DFT results

BaAgSn [P63/mmc] was studied in DFT-HSE06, where its lowest q = 0 optical phonon frequency ν_opt (minus sign if imaginary) equals 45.19 cm⁻¹. Within DFT-r2SCAN, Ba2LaRuO6 [P-1] (under 16 GPa pressure) (remark: not the ground state; doubtful: the cells may differ in a second way, such as a distortion that only some of them made, so their differences needn't come from the stated change) is found to have a lowest q = 0 optical phonon frequency ν_opt (minus sign if imaginary) of 67.60 cm⁻¹. Within MACE-MPA-0 (machine-learned potential), η-Ti3N2 (under 15 GPa pressure) is found to have a lowest q = 0 optical phonon frequency ν_opt (minus sign if imaginary) of 177.9 cm⁻¹. Within DFT-HSE06, ScPt2Ni [P4/mmm] is found to have a lowest q = 0 optical phonon frequency ν_opt (minus sign if imaginary) of 118.1 cm⁻¹. Within PET-OMat-S (machine-learned potential), BaAuSn3 [I4mm] is found to have a lowest q = 0 optical phonon frequency ν_opt (minus sign if imaginary) of 44.71 cm⁻¹. Within vdW-DF2, HgZn3O4 [P-4m2] is found to have a lowest q = 0 optical phonon frequency ν_opt (minus sign if imaginary) of 24.29 cm⁻¹. BeHg4SSe4 [R3m] was studied in DFT-PBEsol, where its lowest q = 0 optical phonon frequency ν_opt (minus sign if imaginary) equals 17.64 cm⁻¹. Within PET-OMAD-S (machine-learned potential), Ti3Ir2Si3 [P-62m] is found to have a lowest q = 0 optical phonon frequency ν_opt (minus sign if imaginary) of 89.90 cm⁻¹.